Formula & Space group & Method & Average volume per atom [Å3/atom] \\
\hline
hexagonal Mo$_{2}$CrN & P6$_{3}$/mmc, hexagonal & DFT (PBEsol) & 12.1 \\
orthorhombic CeNdS$_{3}$ & Pnma, orthorhombic & DFT (r2SCAN) & 24.1 \\